First-principles data

formula; space group; functional; remark; result
Hf2PdN; R3m; PET-OMAD-S (machine-learned potential); -; cell volume V (hexagonal axes, Z = 3) 177.4 Å³
LaCoZn6; P4/mmm; DFT-r2SCAN; not the ground state; cell volume V (8 atoms) 142.5 Å³
NaSrSbF6; P3; DFT-r2SCAN; -; "cell volume V 125.1 Å³; number of formula units Z 1"
NaAlP2Se4S2; P1; r2SCAN+D3(BJ); -; "cell volume V 230.8 Å³; number of atoms in the cell 10"
ScMg5Pt6; Cmmm; DFT-r2SCAN; -; cell volume V (Z = 2) 379.4 Å³
Cd3Si8C8; P3m1; DFT-r2SCAN; -; "cell volume V 691.4 Å³; number of atoms in the cell 57"
Mn5Ir; C2/m; MACE-MPA-0 (machine-learned potential); not the ground state; "cell volume V 143.6 Å³; number of formula units Z 2; volume per atom 11.96 Å³"
TiPt2S2Se4; P3m1; rVV10; -; "cell volume V (Z = 1) 194.2 Å³; volume per atom 21.58 Å³"
HfS3; P21/m; HSE06+D3(BJ); -; "cell volume V 154.2 Å³; number of atoms in the cell 8"
NiPt; P-6m2; DFT-PBEsol; -; "cell volume V (Z = 1) 26.11 Å³; volume per atom 13.05 Å³"
HfTiSn4Al6; I-42m; PET-MAD-S 1.6 (machine-learned potential); -; "cell volume V 475.6 Å³; number of formula units Z 2"
Sn2Si; P3m1; MS0; -; cell volume V (6 atoms) 177.8 Å³